Calculated properties

Calculations on tetragonal cesium radium niobium oxide CsRa2Nb3O10 (#123) with DFT-r2SCAN yield a VB1–VB2 splitting of 0.00 eV. With r2SCAN+rVV10, we obtain for monoclinic hafnium zirconium sulfide Hf2ZrS6 (#12) a vibrational free energy at 50 K of 39 meV atom⁻¹, a vibrational free energy at 100 K of 36 meV atom⁻¹, a vibrational free energy at 200 K of 20 meV atom⁻¹, a vibrational free energy at 298 K of -5 meV atom⁻¹, a vibrational free energy at 600 K of -125 meV atom⁻¹ and a vibrational free energy at 1000 K of -343 meV atom⁻¹. With DFT-r2SCAN, we obtain for Ca3Ga2Si3O12 garnet a high-frequency edge of the phonon DOS of 999 1/cm, a DOS-weighted average phonon frequency ωav of 448 1/cm, a Debye temperature from the mean phonon frequency of 860 K, a maximum phonon gap of 183 1/cm, a vibrational energy at 0 K of 83.3 meV atom⁻¹ and a specific heat capacity at constant volume cV (T = 298 K) of 0.638 J/(g K). With DFT-r2SCAN, we obtain for monoclinic Ca-Ru-Sn compound Ca4RuSn (#15) a net magnetization of 0.1 μB/atom. With vdW-DF3-opt1, we obtain for tetragonal copper nickel phosphide CuNiP (#129) a DOS within ~0.2 eV of EF of 0.634 states/eV per atom. Calculations on rhombohedral Fe-Ni-In compound Fe2Ni2In (#166) with HSE12s yield a net magnetization of 1.8 μB/atom. Calculations on Ti2IrAl3 (R-3m) with DFT-HSE06 (remark: without LO-TO splitting) yield a maximum zone-center phonon frequency (no LO-TO splitting) of 554 1/cm. With r2SCAN with spin–orbit coupling, we obtain for electrons in the conduction band of cubic beryllium telluride (#216) a thermoelectric power at 600 K and a carrier density of 1e+18 cm⁻³ of -591 μV K⁻¹, a thermoelectric power at 600 K and a carrier density of 1e+19 cm⁻³ of -394 μV K⁻¹, a thermoelectric power at 600 K and a carrier density of 1e+20 cm⁻³ of -205 μV K⁻¹ and a thermoelectric power at 600 K and a carrier density of 1e+21 cm⁻³ of -71 μV K⁻¹. Calculations on amorphous (Al2O3)0.539(Ta2O5)0.2(MgO)0.261 with DFT-r2SCAN (remark: a learned potential made the glass) yield a static relative permittivity εr of 11.413. With DFT-r2SCAN, we obtain for NdSe2 (P4/nmm) an unscreened free-carrier plasma energy ħω_p of 5.14 eV, a minimum unscreened plasma energy over polarizations of 0.27 eV, a position of the lowest plasmon resonance of 8.64 eV, a solar absorptance at zero transmittance of 50 % and a width of the photon-energy range with hyperbolic dispersion of 1.67 eV. With DFT-r2SCAN, we obtain for orthorhombic copper(I) sulfide (#44) a principal component of the electric field gradient at the copper site of 6.31 ×10²¹ V/m², a ηQ(Cu) of 0.67, a Cu quadrupolar coupling constant CQ (absolute value) of 33.6 MHz, a highest Cu NQR frequency of 18.0 MHz, a principal component of the electric field gradient at the sulfur site of -3.73 ×10²¹ V/m² and a ηQ(S) of 0.77. Calculations on N on the Se site (NSe) in rhombohedral zinc gallium aluminum selenide Zn3GaAlSe6 (#146) (crystallographic site 9b, atomic coordinates (0.0, 0.34, 0.13)) with r2SCAN with HSE06 band edges (remark: further charges may be stable) yield a (-/0) charge transition level above the VBM of 0.50 eV and a (-/0) charge transition level below the CBM of 2.08 eV. Calculations on monoclinic La-Ag-In compound La3Ag4In7 (#12) with DFT-r2SCAN yield a La 5d PDOS per atom integrated over occupied states of 2.2, a La 5d-band center vs. EF (occupied states) of -1.98 eV, a La 4f PDOS per atom integrated over occupied states of 0.1, a La 4f-band center vs. EF (occupied states) of -1.41 eV, an Ag 4d PDOS per atom integrated over occupied states of 9.7 and an Ag 4d-band center vs. EF (occupied states) of -5.17 eV. With DFT-r2SCAN, we obtain for cubic magnesium hexafluorostannate (#225) an average volume per atom of 15 Å³ per atom. Calculations on Sc3FeAl3Si2 (P-62m) with DFT-r2SCAN yield a T_ord (mean field) of 528 K, a Weiss temperature θW of -562 K, a magnon bandwidth W of 157 meV and a speed of the fastest magnons of 93 km s⁻¹. With GW (G0W0@r2SCAN), we obtain for Ba3W2O9 (R-3m) a calculated electronic band gap of 4.5 eV. With r2SCAN+U, we obtain for VMoSiO5 (C2/c) a largest altermagnetic splitting between spin-up and spin-down bands of 0.48 eV, an avg. altermagnetic splitting ΔE_avg of 0.064 eV and an E(lowest non-altermagnetic order) − E(lowest altermagnetic order) of 3.3 meV per magnetic atom. With r2SCAN with HSE06 band edges, we obtain for a Zn vacancy (VZn) in trigonal magnesium zinc phosphide Mg2ZnP2 (#156) (remark: further charges may be stable) an E_ZPL (electron capture, initial charge +4) of 1.43 eV, a Franck-Condon shift dFC for capture of an electron by a center of charge +4 of 0.35 eV, an average phonon energy for electron capture in charge state +4 of 28 meV, a lower-bound Huang-Rhys factor for capture of an electron by the defect with charge +4 of 12.4, a configuration-coordinate crossing-point barrier for electron capture by the +4 charge state of 0.83 eV and a peak emission energy Eem for electron capture at charge +4 (if radiative) of 1.08 eV. With DFT-HSE06, we obtain for Cd3Se2Te (P3m1) a calculated min. direct gap of 0.960 eV. With DFT-HSE06, we obtain for orthorhombic gallium aluminum nitride Ga3AlN4 (#31) a calculated electronic band gap of 3.8 eV. In experiments on Al0.25Ga0.75N (alloy), the optical gap is 4.2 eV (film, nanostructure, 10 K, approximate absorption edge, waveguide layer in GaN quantum dot heterostructure, photoluminescence excitation). Calculations on the (10-14) surface of ScZrN2 (R-3m) with DFT-r2SCAN yield a γ_surf of 1.5 J m-2. Calculations on Ag6InAl (P4/mmm) with DFT-r2SCAN yield an optical dielectric constant (real part, 633 nm) of -20 and a dielectric loss factor ε″ at 633 nm wavelength of 9.2. Calculations on a film of cubic C(100) on orthorhombic SrZrO3(101), coincidence cell 2 with r2SCAN+rVV10 with HSE06 band edges yield a ΔEv (C relative to SrZrO3) of 2.28 eV and a ΔEc (C relative to SrZrO3) of 2.29 eV. Calculations on rhombohedral Mn-Ir-Co compound Mn4Ir2Co (#166) with PET-OMat-S (machine-learned potential) yield a stiffness matrix element C44 of 35.93 GPa, a Poisson's ratio from the Hill-averaged bulk and shear moduli of 0.349, a longitudinal wave velocity of the polycrystalline aggregate of 4.302 km s⁻¹, a transverse elastic wave velocity in the polycrystal of 2.071 km s⁻¹ and a ΘD (elastic) of 282.7 K.